Calculated properties

[PBEsol] Al6As2InN5 (Imm2): cell volume (Z = 2) = 386.8 Å³, volume per atom = 13.82 Å³
[PET-MAD-S 1.6 (machine-learned potential)] InN2Sc (R-3m): cell volume (hexagonal axes, 24 atoms) = 285.5 Å³
[PET-OMAD-S (machine-learned potential)] Zn3CdC4N8 (R-3m): cell volume (hexagonal axes) = 534.1 Å³, number of atoms in the cell = 48
[PBEsol] MoPRu (P-62m): cell volume (9 atoms) = 120.6 Å³
[PBEsol] AlAsInN (P3m1): cell volume (Z = 1) = 76.29 Å³
[revTPSS] Ni3Si2Sr (P6/mmm): cell volume (Z = 1) = 86.99 Å³
[PBEsol] Cl5Na2Tl (I4mm) (remark: doubtful: two programs disagree under PBEsol): cell volume = 604.8 Å³, number of atoms in the cell = 16
[r2SCAN+rVV10] Ba2BiNbO6 (R3): cell volume (hexagonal axes) = 505.9 Å³, number of atoms in the cell = 30, volume per atom = 16.86 Å³
[MACE-MPA-0 (machine-learned potential)] Fe5Ir (Cmmm): cell volume (12 atoms) = 150.6 Å³
[r2SCAN] Cd6Ni (R-3m): cell volume (hexagonal axes, Z = 3) = 405.5 Å³, volume per atom = 19.31 Å³
[r2SCAN] C4Si4Zn (P-3m1): cell volume (Z = 1) = 103.8 Å³
[HSE06] LiNi2Al (P4/mmm): cell volume = 45.38 Å³, number of formula units Z = 1, volume per atom = 11.35 Å³